DFT (LDA) predicts that Ba2SrCaS4 [Cmmm, orthorhombic] (remark: doubtful: it includes the strain energy of another functional's geometry) has a mixing energy relative to Sr3CaS4 and Ba3CaS4 in the Cmmm structure of 42.47 meV/atom.